When ZrNiGa intermetallic in P6̄2m is calculated with DFT (r2SCAN), the unit cell volume (Z = 3) is 139.9 Å³.